Calculated properties

Within DFT (r2SCAN), Hf4O [R-3] is found to have a ρλ figure of merit along the worst transport axis of 69.9 ×10⁻¹⁶ Ω m². Within r2SCAN+rVV10, Ba2In2Bi2P [C2/m] is found to have a ρλ figure of merit along the worst transport axis of 341 ×10⁻¹⁶ Ω m². Ag6MnCl12 [R-3] was studied in r2SCAN+U+rVV10, where its ρλ figure of merit along the worst transport axis equals 122 ×10⁻¹⁶ Ω m² and its current spin polarization equals 88 %. YbTcRhSi2 [I-4m2] was studied in DFT (r2SCAN), where its ρλ figure of merit along the worst transport axis equals 43.0 ×10⁻¹⁶ Ω m². Mo2IrB2 [Immm] was studied in DFT (r2SCAN), where its ρλ figure of merit along the worst transport axis equals 14.3 ×10⁻¹⁶ Ω m². YHgIn2 [P4/mmm] was studied in DFT (r2SCAN), where its ρλ figure of merit along the worst transport axis equals 15.7 ×10⁻¹⁶ Ω m². Within DFT (r2SCAN), Pd3Pt2Cu3 [Immm] is found to have a ρλ figure of merit along the worst transport axis of 11.4 ×10⁻¹⁶ Ω m². Within DFT (r2SCAN), Sr2MnRh3Ge4 [P-4m2] is found to have a ρλ figure of merit along the worst transport axis of 41.2 ×10⁻¹⁶ Ω m² and a current spin polarization of -3 %. Ca3Pt2Zn4 [C2/m] was studied in DFT (r2SCAN), where its ρλ figure of merit along the worst transport axis equals 22.9 ×10⁻¹⁶ Ω m². Within DFT (r2SCAN), ZrRh4Zn2Sn [P4/mmm] is found to have a ρλ figure of merit along the worst transport axis of 35.7 ×10⁻¹⁶ Ω m². Within DFT (r2SCAN), Ba5Mg4In4 [I4/m] is found to have a ρλ figure of merit along the worst transport axis of 39.6 ×10⁻¹⁶ Ω m² and a current spin polarization of -9 %. Mg4Pt2Zn [R-3m] was studied in DFT (r2SCAN), where its ρλ figure of merit along the worst transport axis equals 20.4 ×10⁻¹⁶ Ω m². Within DFT (r2SCAN), AuAlBi [P4/nmm] is found to have a ρλ figure of merit along the worst transport axis of 13.0 ×10⁻¹⁶ Ω m². Within DFT (r2SCAN), Zr8Fe3Cu [C222] is found to have a ρλ figure of merit along the worst transport axis of 23.4 ×10⁻¹⁶ Ω m² and a current spin polarization of 29 %. Within r2SCAN+rVV10, Tl4TeSe2 [Cmcm] is found to have a ρλ figure of merit along the worst transport axis of 252 ×10⁻¹⁶ Ω m². Hf2Cu3Ga4 [Cmce] was studied in DFT (r2SCAN), where its ρλ figure of merit along the worst transport axis equals 29.4 ×10⁻¹⁶ Ω m².